{"compound": "monoclinic C4H8BNaO4", "space_group": "C2/c", "system": "electron transport", "method": "HSE06+SOC", "Seebeck coefficient at 300 K (doping 1e+18 per cm³) [μV/K]": -574, "Seebeck coefficient at 300 K (doping 1e+19 per cm³) [μV/K]": -376, "Seebeck coefficient at 300 K (doping 1e+20 per cm³) [μV/K]": -184, "Seebeck coefficient at 300 K (doping 1e+21 per cm³) [μV/K]": -50}
{"compound": "PdP2", "space_group": "C2/c", "system": "electrons", "method": "HSE06+SOC", "Seebeck coefficient at 300 K (doping 1e+18 per cm³) [μV/K]": -412, "Seebeck coefficient at 300 K (doping 1e+19 per cm³) [μV/K]": -224, "Seebeck coefficient at 300 K (doping 1e+20 per cm³) [μV/K]": -91, "Seebeck coefficient at 300 K (doping 1e+21 per cm³) [μV/K]": -40}
{"compound": "irarsite (IrAsS)", "space_group": "P2_13", "system": "electron transport", "method": "HSE06+SOC", "Seebeck coefficient at 300 K (doping 1e+18 per cm³) [μV/K]": -433, "Seebeck coefficient at 300 K (doping 1e+19 per cm³) [μV/K]": -240, "Seebeck coefficient at 300 K (doping 1e+20 per cm³) [μV/K]": -94, "Seebeck coefficient at 300 K (doping 1e+21 per cm³) [μV/K]": -71}
{"compound": "SrCa3Te4", "space_group": "Cmmm", "system": "holes", "method": "r2SCAN+SOC", "Seebeck coefficient at 300 K (doping 1e+18 per cm³) [μV/K]": 451, "Seebeck coefficient at 300 K (doping 1e+19 per cm³) [μV/K]": 258, "Seebeck coefficient at 300 K (doping 1e+20 per cm³) [μV/K]": 96, "Seebeck coefficient at 300 K (doping 1e+21 per cm³) [μV/K]": 26}
{"compound": "monoclinic Sr2V2O7", "space_group": "C2/m", "system": "electron transport", "method": "HSE06+SOC", "Seebeck coefficient at 300 K (doping 1e+18 per cm³) [μV/K]": -701, "Seebeck coefficient at 300 K (doping 1e+19 per cm³) [μV/K]": -503, "Seebeck coefficient at 300 K (doping 1e+20 per cm³) [μV/K]": -307, "Seebeck coefficient at 300 K (doping 1e+21 per cm³) [μV/K]": -134}
{"compound": "SrCaZnSbAs", "space_group": "Cmc21", "system": "holes", "method": "r2SCAN+SOC", "remark": "The undoped crystal's own electrons and holes change the coefficient by 10 μV/K or more up to 10¹⁸ per cm³ at 900 K, and the second set's often at heavier doping and lower temperature too. Those values hang on the gap, and on giving electrons and holes the same relaxation time. r2SCAN usually makes a gap too narrow. HSE06 gives these bands a gap of 0.83 eV", "Seebeck coefficient at 300 K (doping 1e+18 per cm³) [μV/K]": 328, "Seebeck coefficient at 300 K (doping 1e+19 per cm³) [μV/K]": 156, "Seebeck coefficient at 300 K (doping 1e+20 per cm³) [μV/K]": 69}
{"compound": "wurtzite-stannite Cu2ZnSnS4", "system": "positive charge carriers (holes)", "method": "HSE06+SOC", "Seebeck coefficient at 300 K (doping 1e+18 per cm³) [μV/K]": 499, "Seebeck coefficient at 300 K (doping 1e+19 per cm³) [μV/K]": 305, "Seebeck coefficient at 300 K (doping 1e+20 per cm³) [μV/K]": 144, "Seebeck coefficient at 300 K (doping 1e+21 per cm³) [μV/K]": 64}
{"compound": "monoclinic Cu2Al2Te3S", "space_group": "C2", "system": "positive charge carriers (holes)", "method": "HSE06+SOC", "Seebeck coefficient at 300 K (doping 1e+18 per cm³) [μV/K]": 411, "Seebeck coefficient at 300 K (doping 1e+19 per cm³) [μV/K]": 226, "Seebeck coefficient at 300 K (doping 1e+20 per cm³) [μV/K]": 110, "Seebeck coefficient at 300 K (doping 1e+21 per cm³) [μV/K]": 54}